Simulation summary

A (100)-oriented surface of TiNiSi₂ (space group P4/nmm) (10.7 Å thick film) was studied in vdW-DF3-opt1 (remark: doubtful: it includes the strain energy of another functional's geometry), where its E_surf equals 2.30 J/m².
Electrons as charge carriers in DyH₃ (space group P3̄c1) was studied in r2SCAN+SOC (remark: The undoped crystal's own electrons and holes change the coefficient by 10 μV/K or more up to 10¹⁹ per cm³ at 300 K, up to 10²⁰ at 600 K and up to 10²⁰ at 900 K, and the second set's often at heavier doping and lower temperature too. Those values, of which some even have their sign reversed, hang on the gap, and on giving electrons and holes the same relaxation time. r2SCAN can close a real gap. In the DFT code and without spin-orbit coupling, HSE06 gives these bands a gap of 0.22 eV), where its 300 K Seebeck coefficient when doped to 1e+18 carriers per cubic centimeter equals 4 uV/K, its 300 K Seebeck coefficient when doped to 1e+19 carriers per cubic centimeter equals -51 uV/K and its 300 K Seebeck coefficient when doped to 1e+20 carriers per cubic centimeter equals -60 uV/K.
Within DFT-PBEsol, Sn₂ClF₅ (space group I4mm) is found to have a formation energy of -2.16 eV per atom.
Within MS-B86bl, RbKHgSb (space group P6̄m2) is found to have a DOS near EF (about ±0.2 eV) of 0.491 states/eV per atom.